First-principles data

1. PrCrGe₃ (space group P6₃/mmc, #194): DFT-r2SCAN entropy of lattice vibrations at 50 K 19.0 J/(mol K), entropy of lattice vibrations at 100 K 62.0 J/(mol K), entropy of lattice vibrations at 200 K 131.0 J/(mol K), entropy of lattice vibrations at 298 K 177.0 J/(mol K), entropy of lattice vibrations at 600 K 261.5 J/(mol K), entropy of lattice vibrations at 1000 K 325.0 J/(mol K)
2. Cs₂RbF₃ (space group I4/mmm, #139): DFT-r2SCAN entropy of lattice vibrations at 50 K 51.6 J/(mol K), entropy of lattice vibrations at 100 K 119.4 J/(mol K), entropy of lattice vibrations at 200 K 210.6 J/(mol K), entropy of lattice vibrations at 298 K 267.6 J/(mol K), entropy of lattice vibrations at 600 K 370.8 J/(mol K), entropy of lattice vibrations at 1000 K 446.4 J/(mol K)
3. MgIn₂SnAs₄ (space group I4̄2m, #121): r²SCAN+rVV10 entropy of lattice vibrations at 50 K 44.0 J/(mol K), entropy of lattice vibrations at 100 K 111.2 J/(mol K), entropy of lattice vibrations at 200 K 218.4 J/(mol K), entropy of lattice vibrations at 298 K 291.2 J/(mol K), entropy of lattice vibrations at 600 K 425.6 J/(mol K), entropy of lattice vibrations at 1000 K 526.4 J/(mol K)
4. MnGeSe₃ (space group R3̄, #148): r²SCAN+rVV10 entropy of lattice vibrations at 50 K 25.5 J/(mol K), entropy of lattice vibrations at 100 K 71.0 J/(mol K), entropy of lattice vibrations at 200 K 140.0 J/(mol K), entropy of lattice vibrations at 298 K 186.0 J/(mol K), entropy of lattice vibrations at 600 K 271.0 J/(mol K), entropy of lattice vibrations at 1000 K 334.0 J/(mol K)
5. NaSmTe2 (space group R-3m): r²SCAN+rVV10 entropy of lattice vibrations at 50 K 29.6 J/(mol K), entropy of lattice vibrations at 100 K 76.8 J/(mol K), entropy of lattice vibrations at 200 K 138.8 J/(mol K), entropy of lattice vibrations at 298 K 177.2 J/(mol K), entropy of lattice vibrations at 600 K 246.4 J/(mol K), entropy of lattice vibrations at 1000 K 296.8 J/(mol K)
6. CsICl₂ (cesium dichloroiodide) (space group R3̄m, #166): r²SCAN+rVV10 entropy of lattice vibrations at 50 K 43.2 J/(mol K), entropy of lattice vibrations at 100 K 91.2 J/(mol K), entropy of lattice vibrations at 200 K 152.0 J/(mol K), entropy of lattice vibrations at 298 K 190.4 J/(mol K), entropy of lattice vibrations at 600 K 258.8 J/(mol K), entropy of lattice vibrations at 1000 K 309.6 J/(mol K)
7. NbVP (space group Pnma, #62): DFT-r2SCAN entropy of lattice vibrations at 50 K 2.7 J/(mol K), entropy of lattice vibrations at 100 K 15.6 J/(mol K), entropy of lattice vibrations at 200 K 45.9 J/(mol K), entropy of lattice vibrations at 298 K 70.2 J/(mol K), entropy of lattice vibrations at 600 K 118.5 J/(mol K), entropy of lattice vibrations at 1000 K 155.7 J/(mol K)
8. CuSb₂F₁₂ (copper(II) hexafluoroantimonate) (space group P1̄, #2): r²SCAN+rVV10 entropy of lattice vibrations at 50 K 36 J/(mol K), entropy of lattice vibrations at 100 K 111 J/(mol K), entropy of lattice vibrations at 200 K 252 J/(mol K), entropy of lattice vibrations at 298 K 364 J/(mol K), entropy of lattice vibrations at 600 K 596 J/(mol K), entropy of lattice vibrations at 1000 K 778 J/(mol K)
9. Sr₂AgCuO₄ (space group P4/mmm, #123): DFT-r2SCAN entropy of lattice vibrations at 50 K 16.0 J/(mol K), entropy of lattice vibrations at 100 K 60.0 J/(mol K), entropy of lattice vibrations at 200 K 145.6 J/(mol K), entropy of lattice vibrations at 298 K 211.2 J/(mol K), entropy of lattice vibrations at 600 K 340.8 J/(mol K), entropy of lattice vibrations at 1000 K 440.0 J/(mol K)
10. Rb2TiF6 (space group P63mc): DFT-r2SCAN entropy of lattice vibrations at 50 K 43.2 J/(mol K), entropy of lattice vibrations at 100 K 109.8 J/(mol K), entropy of lattice vibrations at 200 K 210.6 J/(mol K), entropy of lattice vibrations at 298 K 283.5 J/(mol K), entropy of lattice vibrations at 600 K 427.5 J/(mol K), entropy of lattice vibrations at 1000 K 539.1 J/(mol K)
11. MgPd₃O₆ (space group Cmmm, #65): DFT-r2SCAN entropy of lattice vibrations at 50 K 7 J/(mol K), entropy of lattice vibrations at 100 K 33 J/(mol K), entropy of lattice vibrations at 200 K 100 J/(mol K), entropy of lattice vibrations at 298 K 163 J/(mol K), entropy of lattice vibrations at 600 K 309 J/(mol K), entropy of lattice vibrations at 1000 K 429 J/(mol K)
12. Ba5Ir2O10 (space group C2221): DFT-r2SCAN entropy of lattice vibrations at 50 K 65 J/(mol K), entropy of lattice vibrations at 100 K 173 J/(mol K), entropy of lattice vibrations at 200 K 354 J/(mol K), entropy of lattice vibrations at 298 K 486 J/(mol K), entropy of lattice vibrations at 600 K 756 J/(mol K), entropy of lattice vibrations at 1000 K 967 J/(mol K)